With DFT (r2SCAN), we obtain for CaAgInF6 [P42nm] (remark: signs depend on the cell's orientation) a piezoelectric strain coefficient (d15) of -1.0 pC/N, a piezoelectric strain coefficient (d31) of -0.6 pC/N and a piezoelectric strain coefficient (d33) of 0.8 pC/N. With DFT (r2SCAN), we obtain for CaTi(SO4)3 [R3c] (remark: signs depend on the cell's orientation) a piezoelectric strain coefficient (d15) of -0.1 pC/N, a piezoelectric strain coefficient (d22) of 3.1 pC/N, a piezoelectric strain coefficient (d31) of -0.9 pC/N and a piezoelectric strain coefficient (d33) of 4.5 pC/N. Calculations on KAsSe2 [Cc] with r²SCAN+rVV10 and r²SCAN (remark: signs depend on the cell's orientation) yield a piezoelectric strain coefficient (d31) of -2.2 pC/N, a piezoelectric strain coefficient (d32) of 8.2 pC/N, a piezoelectric strain coefficient (d33) of 4.0 pC/N and a piezoelectric strain coefficient (d35) of -12.1 pC/N. With DFT (r2SCAN), we obtain for ordered Ba0.75Sr0.25MoO4 [P1] (remark: signs depend on the cell's orientation) a piezoelectric strain coefficient (d31) of 0.1 pC/N, a piezoelectric strain coefficient (d32) of 0.6 pC/N, a piezoelectric strain coefficient (d33) of -0.8 pC/N, a piezoelectric strain coefficient (d34) of -0.9 pC/N, a piezoelectric strain coefficient (d35) of -1.2 pC/N and a piezoelectric strain coefficient (d36) of -1.4 pC/N. Calculations on In2CrVO6 [R3] with r²SCAN+U and HSE06 (remark: signs depend on the cell's orientation) yield a piezoelectric strain coefficient (d11) of -5.3 pC/N, a piezoelectric strain coefficient (d14) of 5.6 pC/N, a piezoelectric strain coefficient (d15) of -15.1 pC/N, a piezoelectric strain coefficient (d22) of -4.6 pC/N, a piezoelectric strain coefficient (d31) of -1.9 pC/N and a piezoelectric strain coefficient (d33) of 8.2 pC/N. With DFT (r2SCAN), we obtain for ordered Mg0.5Zn0.5SiP2 [I-4] (remark: signs depend on the cell's orientation) a piezoelectric strain coefficient (d14) of 1.4 pC/N, a piezoelectric strain coefficient (d15) of 0.8 pC/N, a piezoelectric strain coefficient (d31) of 0.7 pC/N and a piezoelectric strain coefficient (d36) of 1.0 pC/N. Calculations on SrAg2SiSeS3 [P1] with DFT (r2SCAN) (remark: signs depend on the cell's orientation) yield a piezoelectric strain coefficient (d11) of 2.8 pC/N, a piezoelectric strain coefficient (d12) of -0.5 pC/N, a piezoelectric strain coefficient (d13) of -4.4 pC/N, a piezoelectric strain coefficient (d14) of -2.0 pC/N, a piezoelectric strain coefficient (d15) of 2.3 pC/N and a piezoelectric strain coefficient (d16) of 0.1 pC/N. Calculations on MgCr2SnSe6 [R3] with r²SCAN and HSE06 (remark: signs depend on the cell's orientation) yield a piezoelectric strain coefficient (d11) of 0.9 pC/N, a piezoelectric strain coefficient (d14) of 1.5 pC/N, a piezoelectric strain coefficient (d15) of -0.9 pC/N, a piezoelectric strain coefficient (d22) of -2.1 pC/N, a piezoelectric strain coefficient (d31) of -1.3 pC/N and a piezoelectric strain coefficient (d33) of 4.3 pC/N.